Task: estimate the r2SCAN+U result for Fe3TeO8 [#3] (at 600 K).
Answer: lattice thermal conductivity κL in the a direction 5.4 W/m-K, κL along b 4.4 W/m-K and c-axis lattice thermal conductivity 6.2 W/m-K

Q: What does r2SCAN give for RuSbO4 [#14] (at 300 K)?
A: The lattice thermal conductivity κL in the a direction is 39 W/m-K, the κL along b is 34 W/m-K and the c-axis lattice thermal conductivity is 42 W/m-K.

Q: What does r2SCAN give for ScIn3S6 [#146] (at 300 K)?
A: The lattice thermal conductivity (kL) is 2.8 W/m-K, the lattice thermal conductivity κ_pure of isotopically pure material is 2.8 W/m-K, the lattice thermal conductivity κL for 100 nm grains is 1.7 W/m-K, the lattice thermal diffusivity αL is 1.6 mm²/s, the constant-volume volumetric heat capacity ρc_v is 1.73 MJ/(m³ K) and the heat-capacity-weighted mean anharmonic linewidth relative to frequency (%) is 3.0.

Task: estimate the r2SCAN+U result for NiPtO4 [#65] (at 300 K).
Answer: lattice thermal conductivity κL in the a direction 23 W/m-K, κL along b 14 W/m-K and c-axis lattice thermal conductivity 73 W/m-K

Q: What does r2SCAN give for LaIn3S6 [#11] (at 300 K)?
A: The lattice thermal conductivity κL in the a direction is 1.1 W/m-K, the κL along b is 1.8 W/m-K and the c-axis lattice thermal conductivity is 0.82 W/m-K.

Q: What does r2SCAN give for CuGaAlO4 [#91] (at 300 K)?
A: The lattice thermal conductivity κL in the a direction is 16 W/m-K, the κL along b is 16 W/m-K and the c-axis lattice thermal conductivity is 13 W/m-K.

Task: estimate the r2SCAN result for Sr2TmRuO6 [P21/c] (at 600 K).
Answer: lattice thermal conductivity (kL) 1.9 W/m-K, lattice thermal conductivity κ_pure of isotopically pure material 1.9 W/m-K, lattice thermal conductivity κL for 100 nm grains 1.7 W/m-K, lattice thermal diffusivity αL 0.64 mm²/s, constant-volume volumetric heat capacity ρc_v 2.91 MJ/(m³ K) and heat-capacity-weighted mean anharmonic linewidth relative to frequency (%) 6.0

Q: What does r2SCAN give for Pd2P2O7 (palladium(II) diphosphate) [#15] (at 600 K)?
A: The lattice thermal conductivity κL in the a direction is 3.8 W/m-K, the κL along b is 2.5 W/m-K and the c-axis lattice thermal conductivity is 2.8 W/m-K.